Calculated properties

1. Cr2NiIr2 [C2/m, #12]: r2SCAN + SOC m_orb(Cr) for M ∥ [0.60 0 1] 0.038 μ_B, m_orb(Cr) for M ∥ [2 0 −1] 0.043 μ_B
2. hexagonal YSi2(10-10) on top of cubic BaO(100): r2SCAN+rVV10 (remark: this method failed a lab check: work of separation) work per unit area to separate the interface into two free surfaces 1.17 J/m^2